tetragonal Ta-W-Cr compound TaW4Cr (#123) was studied in r2SCAN meta-GGA, where its maximum ρλ over the transport axes equals 11.1 ×10⁻¹⁶ Ω m².
a Re contact to InP(110) was studied in r2SCAN meta-GGA, where its γ_int equals 1.10 J m-2.
Within r2SCAN meta-GGA, a Si monovacancy adjacent to a B-on-C substitution in 4H-SiC (remark: B_C–v_Si(0) can rearrange into a lower defect; B_C–v_Si can rearrange into a lower defect) is found to have an E(+3/0) - E_VBM of -0.20 eV.
Within r2SCAN meta-GGA, tetragonal Li2AcBS4 (#121) is found to have an energy separation ΔE to the next valence band of 0.68 eV.
orthorhombic Ta3PtN (tantalum platinum nitride) (#63) was studied in r2SCAN meta-GGA, where its stiffness coefficient c44 equals 12.5 GPa, its stiffness coefficient c55 equals 97.6 GPa and its stiffness coefficient c66 equals 140 GPa.
Within PET-OMAD-S (machine-learned potential), rhombohedral CdGaAsS (#160) is found to have a formation energy of -0.47 eV/atom.
zincblende MgSe (#216) was studied in r2SCAN+rVV10 and r2SCAN, where its frequency of the most intense IR-active phonon equals 277 1/cm, its absolute infrared intensity of the most intense band equals 561 km/mol, its total infrared absorption intensity equals 561 km/mol and its highest longitudinal-optic (LO) polar mode frequency equals 345 1/cm.
triclinic ZnAuGaS3 (zinc gold gallium sulfide) (#1) was studied in HSE06 with spin-orbit coupling where it matters, at 300 K, where its HSE06 electron DOS mass equals 0.29 m₀.
Within PET-OMat-S (machine-learned potential), tetragonal MgAl2Se4 (magnesium aluminum selenide) (#121) is found to have a single-crystal elastic constant C44 of 20.77 GPa and a Hill-averaged Poisson ratio of 0.274.
Within HSE06 hybrid DFT, monoclinic Ba2CaSnS4 (barium calcium tin sulfide) (#10) is found to have a calculated E_gap of 2.13 eV.
Within r2SCAN meta-GGA, amorphous Al85La15 oxide (remark: a learned potential made the glass) is found to have a static dielectric constant of 10.982.
A Ba monovacancy in trigonal Ba3P6O6N8 (#147) (site 1a: 0 0 0) was studied in r2SCAN with HSE06 band edges (remark: further charges may be stable), where its emission linewidth at 300 K for electron capture by the -1 charge state equals 0.73 eV.